First-principles data

When Sc5Pt4Sn in P4/mmm (+0.8% uniaxial strain along [100]) is calculated with MACE-MPA-0 (machine-learned potential), the volume is 19.0 Å³ per atom.
We ran DFT (r2SCAN) on HfInSeS in R3m and found that its volume is 25.0 Å³ per atom.